Calculated properties

According to PBEsol, zirconium(IV) nitride (C2/m, No. 12) (remark: doubtful: two programs disagree under PBEsol) has a cell volume V (14 atoms) of 186.8 Å³. At the r2SCAN+SOC level, Ta2ZrV2N5 (P3m1, No. 156) shows a cell volume V of 101.9 Å³ and a number of atoms in the cell of 10.